Simulation summary

r²SCAN predicts that Ca3(BO3)P (space group P63/mmc, No. 194) has a Ca RMS displacement per axis at 0 K of 0.050 Å, a B RMS displacement per axis at 0 K of 0.052 Å, a P RMS displacement per axis at 0 K of 0.056 Å and an O RMS displacement per axis at 0 K of 0.059 Å. r²SCAN predicts that Cu2MgSiSe4 (space group I-42m, No. 121) has a Cu RMS displacement per axis at 0 K of 0.054 Å, a Mg RMS displacement per axis at 0 K of 0.062 Å, a Si RMS displacement per axis at 0 K of 0.048 Å and a Se RMS displacement per axis at 0 K of 0.043 Å. r2SCAN+rVV10 predicts that GeP2 (space group Pbam, No. 55) has a Ge RMS displacement per axis at 0 K of 0.042 Å and a P RMS displacement per axis at 0 K of 0.051 Å. r²SCAN predicts that TiAl2 (space group I41/amd, No. 141) has a Ti RMS displacement per axis at 0 K of 0.041 Å and an Al RMS displacement per axis at 0 K of 0.049 Å. r2SCAN+U predicts that Mg14ZnNiO16 (space group P4/mmm, No. 123) has a Mg RMS displacement per axis at 0 K of 0.047 Å, a Zn RMS displacement per axis at 0 K of 0.039 Å, a Ni RMS displacement per axis at 0 K of 0.037 Å and an O RMS displacement per axis at 0 K of 0.051 Å. r²SCAN gives Ca3Si2As4 (space group C2/c, No. 15) a Ca RMS displacement per axis at 0 K of 0.054 Å, a Si RMS displacement per axis at 0 K of 0.049 Å and an As RMS displacement per axis at 0 K of 0.043 Å. r²SCAN gives Y2GeO5 (space group C2/c) an Y RMS displacement per axis at 0 K of 0.036 Å, a Ge RMS displacement per axis at 0 K of 0.035 Å and an O RMS displacement per axis at 0 K of 0.059 Å. r²SCAN predicts that AgInCr4S8 (space group F-43m, No. 216) has an Ag RMS displacement per axis at 0 K of 0.044 Å, an In RMS displacement per axis at 0 K of 0.038 Å, a Cr RMS displacement per axis at 0 K of 0.042 Å and a S RMS displacement per axis at 0 K of 0.048 Å. r2SCAN+U gives YCu3V4O12 (space group C2/m) an Y RMS displacement per axis at 0 K of 0.040 Å, a Cu RMS displacement per axis at 0 K of 0.040 Å, a V RMS displacement per axis at 0 K of 0.037 Å and an O RMS displacement per axis at 0 K of 0.054 Å. r²SCAN predicts that YbB2O4 (space group Pbcn) has an Yb RMS displacement per axis at 0 K of 0.035 Å, a B RMS displacement per axis at 0 K of 0.055 Å and an O RMS displacement per axis at 0 K of 0.062 Å. r²SCAN gives PbGe(PO4)2 (space group C2/c, No. 15) a Pb RMS displacement per axis at 0 K of 0.038 Å, a Ge RMS displacement per axis at 0 K of 0.034 Å, a P RMS displacement per axis at 0 K of 0.039 Å and an O RMS displacement per axis at 0 K of 0.057 Å. r2SCAN+U predicts that layered Li2MnO3 (space group C2/m) has a Li RMS displacement per axis at 0 K of 0.085 Å, a Mn RMS displacement per axis at 0 K of 0.034 Å and an O RMS displacement per axis at 0 K of 0.051 Å. r2SCAN+rVV10 predicts that SrGaAlSe4 (space group P4/nbm, No. 125) has a Sr RMS displacement per axis at 0 K of 0.048 Å, a Ga RMS displacement per axis at 0 K of 0.044 Å, an Al RMS displacement per axis at 0 K of 0.052 Å and a Se RMS displacement per axis at 0 K of 0.044 Å. r2SCAN+U predicts that LaMn2O5 (space group Pbam, No. 55) has a La RMS displacement per axis at 0 K of 0.031 Å, a Mn RMS displacement per axis at 0 K of 0.036 Å and an O RMS displacement per axis at 0 K of 0.053 Å. r2SCAN+rVV10 gives BaZnMnTe3 (space group Cmcm, No. 63) a Ba RMS displacement per axis at 0 K of 0.045 Å, a Zn RMS displacement per axis at 0 K of 0.050 Å, a Mn RMS displacement per axis at 0 K of 0.058 Å and a Te RMS displacement per axis at 0 K of 0.042 Å. r²SCAN predicts that YSb5O12 (space group R-3m) has an Y RMS displacement per axis at 0 K of 0.052 Å, a Sb RMS displacement per axis at 0 K of 0.031 Å and an O RMS displacement per axis at 0 K of 0.057 Å. r²SCAN predicts that LiInRh4O8 (space group F-43m, No. 216) has a Li RMS displacement per axis at 0 K of 0.088 Å, an In RMS displacement per axis at 0 K of 0.033 Å, a Rh RMS displacement per axis at 0 K of 0.029 Å and an O RMS displacement per axis at 0 K of 0.050 Å. r²SCAN predicts that Ti7SiN8 (space group Fm-3m, No. 225) has a Ti RMS displacement per axis at 0 K of 0.039 Å, a Si RMS displacement per axis at 0 K of 0.044 Å and a N RMS displacement per axis at 0 K of 0.049 Å. r2SCAN+U predicts that Gd3MoO7 (space group P212121, No. 19) has a Gd RMS displacement per axis at 0 K of 0.032 Å, a Mo RMS displacement per axis at 0 K of 0.031 Å and an O RMS displacement per axis at 0 K of 0.058 Å. r²SCAN gives Ru2HfSi (space group Fm-3m) a Ru RMS displacement per axis at 0 K of 0.030 Å, a Hf RMS displacement per axis at 0 K of 0.026 Å and a Si RMS displacement per axis at 0 K of 0.049 Å. r²SCAN predicts that RbEu3F10 (space group Fm-3m, No. 225) has a Rb RMS displacement per axis at 0 K of 0.053 Å, a Eu RMS displacement per axis at 0 K of 0.032 Å and a F RMS displacement per axis at 0 K of 0.066 Å. r2SCAN+U gives CaFeTi(PO4)3 (space group R3c, No. 161) a Ca RMS displacement per axis at 0 K of 0.053 Å, a Fe RMS displacement per axis at 0 K of 0.039 Å, a Ti RMS displacement per axis at 0 K of 0.038 Å, a P RMS displacement per axis at 0 K of 0.039 Å and an O RMS displacement per axis at 0 K of 0.061 Å. r2SCAN+rVV10 predicts that Sr(OH)2·H2O (space group Pmc21) has a Sr RMS displacement per axis at 0 K of 0.042 Å, an O RMS displacement per axis at 0 K of 0.070 Å and a H RMS displacement per axis at 0 K of 0.141 Å. r²SCAN predicts that Ba2CuScO4 (space group P4/mmm, No. 123) has a Ba RMS displacement per axis at 0 K of 0.037 Å, a Cu RMS displacement per axis at 0 K of 0.046 Å, a Sc RMS displacement per axis at 0 K of 0.041 Å and an O RMS displacement per axis at 0 K of 0.064 Å.